Computed values

| Compound | Symmetry | System | Theory | Remark | Result |
|---|---|---|---|---|---|
| BeZn3Se3Te | Pmm2 | - | HISS | - | theoretical smallest valence-to-conduction band gap at the same k-point 2.762 eV |
| RbSmSe2 | R-3m | - | r²SCAN+rVV10 and r²SCAN | - | averaged LO-phonon energy ELO 24 meV |
| La3AlC | Pm-3m | - | LDA | - | density of states N(E) averaged over approximately EF ± 0.2 eV 0.825 states/eV per atom |
| NaNCO | R3m | at 7.5 GPa | r2SCAN | - | relative volume variation -15.81 % |
| SrFeO3 | C2221 | - | r²SCAN+U | - | average on-site plus induced spin moment μs per Fe 4 Bohr magnetons |
| scheelite-type ScVO4 | I41/a | holes | HSE06 with spin–orbit coupling | - | maximum PF/τ at room temperature 23 ×10¹⁰ W/(m K² s); maximum PF/τ at 600 K 41 ×10¹⁰ W/(m K² s); maximum PF/τ at 900 K 47 ×10¹⁰ W/(m K² s) |
| CrRh5Pd2 | I4/mmm | - | r2SCAN | - | optical dielectric constant (real part, 633 nm) -26; absorptive part ε2 of the complex permittivity for 633 nm light 35 |
| beta-Sr2SiO4 | P21/c | interstitial H, in the growth that favours it most | r²SCAN with HSE06 band edges | - | defect formation energy at the valence band maximum (q = +1) -2.02 eV; defect formation energy at the valence band maximum (q = -1) 6.41 eV |
| Y5Au4Ga | P4/mmm | - | r2SCAN | - | Y-4d N(EF) per eV per Y atom 0.67; Au-5d N(EF) per eV per Au atom 0.079; Ga-4s N(EF) per eV per Ga atom 0.043; Ga-4p N(EF) per eV per Ga atom 0.31 |
| SrY2InO | P4/mmm | - | r2SCAN | - | N(EF) 0.42 per eV per atom |
| Mg3Ir5Si2 | P4/mbm | - | r2SCAN | - | electric field gradient Vzz at Si 1.68 ×10²¹ V/m² |
| Ag8CuSn3 | P3m1 | at 0.5 GPa | r²SCAN+D3(BJ) | - | volume per atom 18.8 Å^3/atom |
| interface between PtGe and AlP(001) | - | - | r²SCAN with HSE06 band edges | this method failed a lab check: a barrier's change between two contacts on one III–V crystal; this method failed a lab check: a barrier's change between two nitrides or other such compounds on Si or Ge | n-type Schottky barrier 0.90 eV; p-type Schottky barrier 1.36 eV |
| interface between PdCu and Cd2SeTe(001) | - | - | r²SCAN with HSE06 band edges | this method failed its lab check | n-type Schottky barrier 0.11 eV; p-type Schottky barrier 0.98 eV |
| RbK3Na2Cl6 | C2/m | - | r²SCAN+rVV10 | - | electric field gradient Vzz at Rb -3.18 ×10²¹ V/m²; rubidium electric field gradient (EFG) asymmetry parameter 0.38; absolute value of the nuclear quadrupole coupling constant of rubidium 10.3 MHz; maximum rubidium nuclear quadrupole resonance (NQR) frequency 5.25 MHz; electric field gradient Vzz at Na 0.194 ×10²¹ V/m²; sodium electric field gradient (EFG) asymmetry parameter 0.48 |
| Nb3B4 | Immm | neutral Nb vacancy, site 2a at 0 0 0, Nb-rich | r2SCAN | - | energy of formation with atoms fixed at their unrelaxed positions 3.51 eV; net magnetic moment change Δμ 0.0 Bohr magnetons |